Computed values

Q: What does r2SCAN give for CaMg9Zn3 (C2/m)?
A: The unit-cell volume (26 atoms) is 550.9 Å³.

Q: What does PBEsol give for K5AuP2 (R-3m)?
A: The cell volume (hexagonal axes, Z = 3) is 705.7 Å³.